Simulation summary

- orthorhombic WTaRbO6 (space group Ima2): r²SCAN cohesive energy with spin-orbit coupling 6.35 eV/atom
- triclinic WNa4O5 (space group P-1): r²SCAN cohesive energy with spin-orbit coupling 4.78 eV/atom
- triclinic TaCuO3F (space group P-1): r²SCAN cohesive energy with spin-orbit coupling 5.86 eV/atom